{"compound": "Ta3Sb5O16", "space_group": "P-1, no. 2", "method": "r²SCAN", "binding energy of a hydrogen-like acceptor [meV]": 2.7, "orbital radius of a hydrogen-like acceptor [Å]": 28.7, "binding energy of a hydrogen-like donor [meV]": 1.1, "orbital radius of a hydrogen-like donor [Å]": 66.6, "static permittivity that screens a point charge": 101.5}